Simulation summary

Calculations on Ba1 Cd1 O8 W2 (I-4m2) with PBEsol yield a lowest optical phonon frequency at Γ (imaginary shown as negative) of -118.8 1/cm, a mean electronic dielectric constant ε_∞ of 3.558, a static refractive index n(0) averaged over directions of 1.886 and a Δn (n_e − n_o) of 0.093.
With SevenNet-0 (machine-learned potential), we obtain for O3 Sr1 Zn2 (Immm) a lowest optical phonon frequency at Γ (imaginary shown as negative) of 92.70 1/cm.
Calculations on Ti2N (dititanium nitride) (P-3m1) with HSE12s yield a lowest optical phonon frequency at Γ (imaginary shown as negative) of 220.8 1/cm.
Calculations on Cd1 In4 O8 Zn1 (R3m) with MACE-MPA-0 (machine-learned potential) yield a lowest optical phonon frequency at Γ (imaginary shown as negative) of 76.90 1/cm.
Calculations on Hf2 S4 Se6 Sn3 (P3m1) with rVV10 yield a lowest optical phonon frequency at Γ (imaginary shown as negative) of 12.03 1/cm.
Calculations on InNbO4 (Cmcm) with r²SCAN yield a lowest optical phonon frequency at Γ (imaginary shown as negative) of 110.9 1/cm, a direction-averaged lattice contribution to the thermal conductivity at 300 K of 10.06 W/(m K) and a directionally averaged lattice thermal conductivity at 300 K without isotope scattering of 10.07 W/(m K).
Calculations on Al9 Nb2 Ti1 (Fmmm) with PET-OMat-S (machine-learned potential) yield a lowest optical phonon frequency at Γ (imaginary shown as negative) of 117.2 1/cm.
Calculations on Rh5Zn (P4/mmm) (+1.6% biaxial strain in the (001) plane) with HSE06 yield a lowest optical phonon frequency at Γ (imaginary shown as negative) of 91.18 1/cm.
With r²SCAN, we obtain for Cd1 Hg1 Se4 Zn2 (P-42m) (strained +3% in shear between [110] and [001]) a lowest optical phonon frequency at Γ (imaginary shown as negative) of 31.56 1/cm.
With SevenNet-l3i5 (machine-learned potential), we obtain for Hg4 S1 Se2 Te1 (Cmmm) (using the Eu4SSe2Te cell parameters) a lowest optical phonon frequency at Γ (imaginary shown as negative) of -151.3 1/cm.
Calculations on Ba2 Ge6 Pd1 Pt1 (Amm2) with r²SCAN yield a lowest optical phonon frequency at Γ (imaginary shown as negative) of 77.16 1/cm.
Calculations on Au2 In1 Y3 (P4/mmm) (ε_biax = +2% in the (100) plane) with PBEsol yield a lowest optical phonon frequency at Γ (imaginary shown as negative) of 45.78 1/cm.
With HSE06, we obtain for Hg1 Te3 Zn2 (P3m1) (strained +2.4% in shear between [1-100] and [11-20]) a lowest optical phonon frequency at Γ (imaginary shown as negative) of 27.52 1/cm.
With HSE06+D3(BJ), we obtain for Nb1 S8 Sn3 (P-3m1) (at 0.5 GPa) a lowest optical phonon frequency at Γ (imaginary shown as negative) of -69.18 1/cm.
Calculations on Cu1 Ga1 Mo4 (I422) with PBEsol yield a lowest optical phonon frequency at Γ (imaginary shown as negative) of 115.8 1/cm, a phonon-limited basal-plane resistivity at 300 K of 98.67 micro-ohm cm, a phonon resistivity ρ_ph parallel to c at T = 300 K of 58.79 micro-ohm cm, an EPC constant λ of 0.467 and an electronic mean free path at T = 300 K of 3.073 nm.
Calculations on MoSi2-type Au2Al (I4/mmm) (+1.6% strain along [110], no Poisson relaxation) with PBEsol yield a lowest optical phonon frequency at Γ (imaginary shown as negative) of 83.20 1/cm.
With PET-OMat-S (machine-learned potential), we obtain for Ti2Au2AlTl (P-4m2) a lowest optical phonon frequency at Γ (imaginary shown as negative) of 74.52 1/cm.
With HSEsol, we obtain for Ag2 Al1 La1 Mg1 (I-4m2) (using the MgLaCu2Al cell parameters) a lowest optical phonon frequency at Γ (imaginary shown as negative) of 96.32 1/cm.
Calculations on BaCaAs2 (P-6m2) with HSE06 yield a lowest optical phonon frequency at Γ (imaginary shown as negative) of 99.95 1/cm.
Measurements on SnSe2 (P-3m1) find an electronic permittivity of 10.7 (in the basal plane, infrared reflectivity) and a refractive index of 3.26 (at 589 nm, middle principal value). With r²SCAN, we obtain for SnSe2 (tin diselenide) (C222_1) a lowest optical phonon frequency at Γ (imaginary shown as negative) of -27.64 1/cm, a mean electronic dielectric constant ε_∞ of 6.388 and a static refractive index n(0) averaged over directions of 2.527.
Calculations on As2 Rb2 S1 Sc2 (I4/mmm) with PET-MAD-S 1.6 (machine-learned potential) yield a lowest optical phonon frequency at Γ (imaginary shown as negative) of -40.64 1/cm.
Calculations on Cu1 La1 S1 Te1 (R-3m) with PET-OMat-S (machine-learned potential) yield a lowest optical phonon frequency at Γ (imaginary shown as negative) of 29.82 1/cm.
With r²SCAN, we obtain for CSi4 (I-4m2) a lowest optical phonon frequency at Γ (imaginary shown as negative) of 119.3 1/cm.
With PBEsol, we obtain for Si1 Zn5 (P-62m) a lowest optical phonon frequency at Γ (imaginary shown as negative) of 54.94 1/cm.